DFT results

[PET-MAD-S 1.6+D3(BJ) (machine-learned potential)] trigonal potassium hexafluorogermanate: volume of the unit cell = 122.8 Å³, number of atoms in the cell = 9